Computed values

## SnS2 in R-3m
r²SCAN+rVV10 results
m*_DOS,e: 1.82 m0
m*_e along the lightest axis: 0.40 m0
electron effective mass in the heaviest direction: 1.67 m0
splitting between the lowest and next conduction bands at the conduction band minimum: 0.05 eV
DOS effective mass m_d* for holes: 6.23 m0
m_h* along the lightest direction: 0.57 m0

## MgHgSn2F6 (magnesium mercury tin fluoride) in C2/c
hybrid DFT (HSE06) results
computed bandgap: 3.37 eV

## SrPdF4 (strontium palladium fluoride) in I4/mcm
DFT (r2SCAN) results
K_0: 73 GPa

## Li2HfTeO6 in R3
DFT (r2SCAN) results
r2SCAN-calculated ε_inf: 3.83

## Mo6IrSi (molybdenum iridium silicide) in Pm-3
DFT (PBE) results
calculated density: 10.88 g/cm³
signed distance to the hull of all other phases (positive above): 24 meV/atom
cohesive energy per atom: 6.44 eV per atom
electronic density of states at the Fermi level N(E_F): 0.51 per eV per atom

## fluorite-type AuGa2, -1.5% uniaxial strain along [001]
DFT (PBE) results
DOS near E_F (about ±0.2 eV): 0.328 states/eV per atom
average electron speed at the Fermi level: 11.09 10⁵ m/s
strain energy: 0.486 meV/atom
tension-positive uniaxial stress: -0.556 GPa

## K3Cu3P2 (potassium copper phosphide) in R-3m, temperature: 300
Boltzmann equation in PET-MAD, on a structure that the potential relaxed and DFT didn't results
mean lattice thermal conductivity κ_L at 300 K (BTE, machine learning potential): 1.07 W m-1 K-1
phonon thermal conductivity in the direction of highest conductivity at 300 K from Boltzmann transport calculations with an ML potential: 1.09 W m-1 K-1
lattice contribution to the thermal conductivity at 300 K, minimized over direction (Boltzmann equation, ML interatomic potential): 1.05 W m-1 K-1
ratio of maximum to minimum directional lattice thermal conductivity at 300 K from the Boltzmann transport equation with a machine learning interatomic potential: 1.03
MLIP-BTE average κ_lat at 300 K with no isotope scattering: 1.08 W m-1 K-1
phonon ⟨Γ/ω⟩ at 300 K (MLIP, BTE): 5.1 %

## GaBSb2 in P-4m2
DFT (PBEsol) results
calculated density: 5.887 g/cm³
mean NN distance: 2.405 Å
unit-cell parameter a: 3.974 Å
unit-cell parameter c: 5.787 Å
average nearest-neighbor distance at the 4-coordinate Sb site: 2.463 Å